crystal & symmetry & method & result \\
\hline
Al3ZnCu4La2 & No. 115 & r2SCAN & density 6.05 g/cm^3 \\
Ta2TiRa3O9 & No. 2 & r2SCAN+U shifted to the HSE06 gap & refractive index at 589 nm at 14° to the c axis 0.99; refractive index at 589 nm for light polarized at 32° to a 1.57; n_b(589 nm) 1.78 \\
Ba3PbF8 & I4/mmm & r2SCAN & E above hull 5 meV/atom; atomisation energy per atom 5.10 eV per atom; density 5.57 g/cm^3; formation energy per atom including spin-orbit coupling -3.740 eV per atom \\
FeNi14Ru & Amm2 & HSE06 & calculated band gap 0.00 eV \\
WGaCN & No. 156 & PET-OMat-S (machine-learned potential) & lowest ω_opt(Γ) (< 0 if imaginary) 82.98 1/cm \\
NpY2O6 & No. 71 & HSE06 & calculated min. direct gap 2.54 eV \\
CoV3Sb2P6O24 & No. 1 & r2SCAN+U shifted to the HSE06 gap & refractive index at 589 nm at 50° to the c axis 1.61; index of refraction at 53° to the b-axis for a wavelength of 589 nm 1.70; refractive index at 589 nm for light polarized at 21° to a 1.78 \\
CdAg3F7 & No. 8 & r2SCAN & mean atomic volume 14.5 Å³ per atom \\